Computed values

According to HSE06, SbAlO3 (Cm, #8) has a unit cell volume (Z = 2) of 119.7 Å³.

According to vdW-DF3-opt1, the calcium scandium gold oxide Ca2ScAuO6 (Fm-3m, #225) has a volume of the unit cell (40 atoms) of 498.0 Å³.

At the LDA level, the lutetium gallium scandium oxide Lu2GaScO6 (P-6m2, #187) shows a cell volume V of 121.3 Å³ and a number of formula units Z of 1.

At the r2SCAN+U level, KPdCrF6 (P42/mmc) shows a cell volume V of 270.2 Å³ and a number of atoms in the cell of 18.